At the r2SCAN with HSE06 band edges level, a Cu interstitial defect (Cuᵢ) in Li₄SeO₅ in C2/c (under the most favorable growth conditions for the defect) (remark: further charges may be stable) shows a formation energy with Fermi level at valence band top (charge 0) of 4.20 eV and a formation energy with Fermi level at valence band top (charge -1) of 7.66 eV.
At the r2SCAN with HSE06 band edges level, O vacancy in Li3SbO4 in P2/c (site 4g at 0.26 0.14 0.02, in the growth that favours it most) (remark: further charges may be stable) shows a formation energy with Fermi level at valence band top (charge +2) of -3.78 eV, a formation energy with Fermi level at valence band top (charge +1) of -1.48 eV and a formation energy with Fermi level at valence band top (charge 0) of 0.94 eV.
According to r2SCAN with HSE06 band edges, S on B's site in AgHg2BS4 in Pmn21 (in the growth that favours it most) (remark: further charges may be stable) has a formation energy with Fermi level at valence band top (charge +3) of 0.70 eV, a formation energy with Fermi level at valence band top (charge +2) of 1.19 eV, a formation energy with Fermi level at valence band top (charge +1) of 1.69 eV, a formation energy with Fermi level at valence band top (charge 0) of 2.60 eV and a formation energy with Fermi level at valence band top (charge -1) of 3.65 eV.
According to r2SCAN with HSE06 band edges, a H interstitial defect (Hᵢ) in CuAl₃As₂Se₂ in P4̄m2 (under the most favorable growth conditions for the defect) has a formation energy with Fermi level at valence band top (charge +1) of 1.07 eV and a formation energy with Fermi level at valence band top (charge -1) of 2.82 eV.
According to r2SCAN with HSE06 band edges, Ni on Sn's site in chalcopyrite ZnSnN2 in I-42d (in equilibrium with the phases into which the crystal would decompose) has a formation energy with Fermi level at valence band top (charge +2) of 2.99 eV, a formation energy with Fermi level at valence band top (charge +1) of 3.24 eV, a formation energy with Fermi level at valence band top (charge 0) of 3.90 eV and a formation energy with Fermi level at valence band top (charge -1) of 4.85 eV.
At the r2SCAN with HSE06 band edges level, the Sc vacancy (V(Sc)) in half-Heusler ScPtSb in F4̄3m (under the most favorable growth conditions for the defect) (remark: further charges may be stable) shows a formation energy with Fermi level at valence band top (charge -2) of 1.57 eV and a formation energy with Fermi level at valence band top (charge -3) of 1.63 eV.
At the r2SCAN+rVV10 with HSE06 band edges level, a P interstitial (Pᵢ) in black P (under the most favorable growth conditions for the defect) (remark: further charges may be stable) shows a formation energy with Fermi level at valence band top (charge 0) of 2.23 eV, a formation energy with Fermi level at valence band top (charge -1) of 2.26 eV and a formation energy with Fermi level at valence band top (charge -2) of 3.49 eV.
At the r2SCAN with HSE06 band edges level, interstitial H in La3CuGeS7 in P63 (in the growth that favours it most) shows a formation energy with Fermi level at valence band top (charge +1) of 0.34 eV and a formation energy with Fermi level at valence band top (charge -1) of 3.34 eV.
At the r2SCAN with HSE06 band edges level, F on O's site in GaNbO4 in C2/m (site 4i at 0.14 0 0.02, in the growth that favours it most) (remark: further charges may be stable) shows a formation energy with Fermi level at valence band top (charge +1) of -3.14 eV and a formation energy with Fermi level at valence band top (charge -1) of 6.84 eV.
At the r2SCAN with HSE06 band edges level, antisite Mo on the Th sublattice (Mo(Th)) in Rb₄ThMo₄O₁₆ in C2/c (under the most favorable growth conditions for the defect) shows a formation energy with Fermi level at valence band top (charge +2) of -3.34 eV, a formation energy with Fermi level at valence band top (charge +1) of -1.27 eV, a formation energy with Fermi level at valence band top (charge 0) of 1.67 eV, a formation energy with Fermi level at valence band top (charge -1) of 5.53 eV and a formation energy with Fermi level at valence band top (charge -2) of 10.46 eV.
At the r2SCAN with HSE06 band edges level, antisite Se on the In sublattice (Se(In)) in α-CuInSe₂ (under the most favorable growth conditions for the defect) shows a formation energy with Fermi level at valence band top (charge +1) of 0.94 eV, a formation energy with Fermi level at valence band top (charge 0) of 1.34 eV, a formation energy with Fermi level at valence band top (charge -1) of 2.01 eV and a formation energy with Fermi level at valence band top (charge -2) of 3.22 eV.
According to r2SCAN with HSE06 band edges, F on O's site in CaV2O6 in C2/m (site 4i at 0.09 0 0.73, in the growth that favours it most) (remark: further charges may be stable) has a formation energy with Fermi level at valence band top (charge +1) of -2.14 eV and a formation energy with Fermi level at valence band top (charge 0) of 0.49 eV.